According to G0W0@PBEsol, tetragonal Ti2Si (space group #139) (start: PBEsol) has a lifetime of electrons at 2 eV by G0W0 from PBEsol of 3.24 fs, an inelastic mean free path of electrons at 2 eV by G0W0 from PBEsol of 0.9 nm, a lifetime of holes at 2 eV by G0W0 from PBEsol of 2.7 fs, an inelastic mean free path of holes at 2 eV by G0W0 from PBEsol of 1.0 nm and an inelastic mean free path of electrons at 5 eV by G0W0 from PBEsol of 0.5 nm. According to G0W0@PBEsol, hexagonal MgAlB4 (space group #191) (start: PBEsol) has a lifetime of electrons at 2 eV by G0W0 from PBEsol of 13.2 fs, an inelastic mean free path of electrons at 2 eV by G0W0 from PBEsol of 14.8 nm, a lifetime of holes at 2 eV by G0W0 from PBEsol of 9.8 fs, an inelastic mean free path of holes at 2 eV by G0W0 from PBEsol of 9.3 nm and an inelastic mean free path of electrons at 5 eV by G0W0 from PBEsol of 3.3 nm.